First-principles data

r2SCAN predicts that PdHgRb₂F₆ (Fm-3m, cubic) has a density of 5.68 g/cm³, an energy above competing phases of 18 meV/atom and a cohesive energy of 3.27 eV/atom. PBEsol gives AcCaN₃ (Cm, monoclinic) a density of 6.32 g/cm³ and a states at Fermi level of 0.39 per eV per atom. r2SCAN gives Mn₃LiO₆ (Cm, monoclinic) a density of 4.68 g/cm³, an energy above competing phases of 7 meV/atom and a cohesive energy of 4.93 eV/atom. r2SCAN+rVV10 predicts that potassium pentafluorobismuthate(III) (Pnma, orthorhombic) has a density of 4.88 g/cm³, an energy above competing phases of -8 meV/atom and a cohesive energy of 3.99 eV/atom. r2SCAN gives ScBe3As3 (P63/mmc) a density of 4.24 g/cm³, an energy above competing phases of 48 meV/atom, a cohesive energy of 3.99 eV/atom and a states at Fermi level of 0.05 per eV per atom. r2SCAN gives BeRhNb (P-62m, hexagonal) a density of 8.62 g/cm³, a cohesive energy of 5.72 eV/atom and a states at Fermi level of 0.532 per eV per atom. r2SCAN+rVV10 gives molybdenum dibromide dioxide (Cc, monoclinic) a density of 4.27 g/cm³, an energy above competing phases of -33 meV/atom and a cohesive energy of 4.35 eV/atom. r2SCAN gives Au₃Ac₃Sb₄ (I-43d, cubic) a density of 10.23 g/cm³ and a cohesive energy of 4.18 eV/atom.